Computed values

Q: What does r²SCAN+rVV10 with HSE06 band edges give for a Pb self-interstitial in clausthalite (PbSe) (remark: further charges may be stable)?
A: The trap level E_t − E_v (0/2+) is 0.69 eV and the trap depth E_c − E_t (0/2+) is 0.03 eV.

Q: What does r²SCAN+rVV10 give for ordered Ba0.25Sr0.75S (Cmmm, orthorhombic) (at 600 K)?
A: The median heat-carrier MFP is 34 nm, the median group speed of heat-conducting phonon modes is 2.4 km s⁻¹ and the median lifetime of heat-carrying phonons is 12 ps.

Task: estimate the r2SCAN meta-GGA result for BiTi2As3 (Fmm2, orthorhombic).
Answer: mean atomic volume 18.8 A^3/atom

Q: What does r2SCAN meta-GGA give for Rh3Mg2Sc (P-3m1, trigonal) (remark: metallic, and in good metals electrons carry most of the heat)?
A: The electronic thermal conductivity LσT at 300 K (Wiedemann–Franz) is 170 W/m-K, the K/G is 2.08, the longitudinal sound velocity is 5.54 km s⁻¹, the speed of sound (transverse waves) is 3.00 km s⁻¹, the average speed of sound is 3.35 km s⁻¹, the Debye temperature is 401 K and the lower limit of lattice thermal conductivity is 1.0 W/m-K.

Q: What does HSE06 hybrid DFT give for NbCoNaS3 (P21/m, monoclinic)?
A: The computed lowest direct bandgap is 1.26 eV.

Task: estimate the r²SCAN+rVV10 result for SnLa2Te (C2/c, monoclinic).
Answer: density of states at the Fermi energy including spin-orbit interaction 0.18 per eV per atom

Task: estimate the r²SCAN+rVV10 result for Bi2Te2Se(0001) [R-3m] with a Zr3Al3C5(0001) [P63/mmc] overlayer.
Answer: shortest interatomic distance across the interface 2.70 angstrom

Task: estimate the r²SCAN+rVV10 shifted to the HSE06 gap result for C11H11N5O7 (P-1).
Answer: computed onset energy in excess of the band gap E_g 0.12 eV, direct absorption onset at α = 10 μm⁻¹ 2.80 eV, coefficient of direct absorption for 589 nm light 0.00 per μm and maximum theoretical PV efficiency for a 0.5-micrometer-thick absorber (direct absorption only) 8.3 %

Task: estimate the r²SCAN+rVV10 result for Bi2Sc2BaS (P4/mmm, tetragonal).
Answer: R(450 nm) 45 %, R(550 nm) 44 %, R(633 nm) 38 % and R(650 nm) 37 %

Task: estimate the r²SCAN+rVV10 with HSE06 band edges result for a vacant Sb site in antimonselite (Sb2Se3) (site 4c at 0.03 0.25 0.17) (remark: further charges may be stable).
Answer: zero-phonon line (ZPL) for hole capture at q = 0 1.03 eV, d_FC (hole capture, initial charge state 0) 0.59 eV, mean phonon energy ħω for hole capture at q = 0 10 meV, lower bound on the HR factor for hole capture at charge 0 61.0, classical barrier for nonradiative hole capture in charge state 0 0.08 eV and E_em (radiative h⁺ capture, initial charge 0) 0.44 eV

Task: estimate the HSE06+BSE result for pseudobrookite TiGa2O5.
Answer: binding energy of the lowest zero-momentum exciton 0.562 eV and index of refraction at 589 nm (excitons included) 2.154

Q: What does r2SCAN meta-GGA give for Hf3InC2 (P63/mmc)?
A: The principal EFG component V_zz at the In site is -25.1 ×10²¹ V/m², the EFG asymmetry parameter η at the In site is 0.00, the absolute value of the nuclear quadrupole coupling constant of indium is 469 MHz, the frequency of the uppermost In NQR line is 78.1 MHz, the principal EFG component V_zz at the C site is 0.52 ×10²¹ V/m² and the EFG asymmetry parameter η at the C site is 0.00.